revPBE gives Fe2SeTe (P-6m2) (remark: doubtful) a unit cell volume of 72.45 Å³ and a number of formula units Z of 1.
PET-OMAD-S (machine-learned potential) predicts that Ti5Ge (Cmmm) has a volume of the conventional unit cell of 190.8 Å³, a number of formula units Z of 2 and a volume per atom of 15.90 Å³.
GGA-PBE predicts that CdS (P63/mmc) has a volume of the conventional unit cell (Z = 2) of 84.58 Å³.
r2SCAN+rVV10 predicts that LuBi2U3Te3 (P63/mcm) has a unit cell volume (Z = 2) of 515.3 Å³.
SevenNet-l3i5+D3(BJ) (machine-learned potential) gives NaMgSbI6 (P312) a unit-cell volume (Z = 1) of 335.9 Å³.
r²SCAN predicts that CuW2N3 (P63/mmc) has a conventional cell volume (12 atoms) of 129.1 Å³.
PET-OMAD-S (machine-learned potential) predicts that InGaS3 (P63/mmc) has a unit-cell volume (10 atoms) of 209.4 Å³.
r²SCAN predicts that ε-FeSi-type NiSi has a unit cell volume of 88.96 Å³ and a number of formula units Z of 4.
r2SCAN+rVV10 gives Na3Se4 (P-6m2) a unit cell volume of 187.7 Å³ and a number of formula units Z of 1.
MACE-MPA-0 (machine-learned potential) predicts that MgHf5 (P-62m) has a unit cell volume (6 atoms) of 132.9 Å³.
DFT-LDA predicts that MgZnCu (Imma) has a volume of the unit cell of 170.0 Å³, a number of formula units Z of 4 and a volume per atom of 14.16 Å³.
GGA-PBEsol gives HfTi2O6 (C2) (remark: doubtful) a volume of the unit cell of 375.4 Å³, a number of atoms in the cell of 18 and a volume per atom of 20.86 Å³.
SevenNet-0 (machine-learned potential) predicts that ZnTe has a volume of the conventional unit cell (Z = 4) of 236.5 Å³.
DFT-LDA predicts that CuGaSeS (Cc) has a unit cell volume (16 atoms) of 312.2 Å³.
r2SCAN+rVV10 predicts that orthorhombic Ca2Ge has a unit cell volume (12 atoms) of 329.2 Å³ and a volume per atom of 27.43 Å³.
PBEsol+U predicts that CaTiF6 (Fm-3m) has a unit-cell volume of 555.9 Å³ and a number of formula units Z of 4.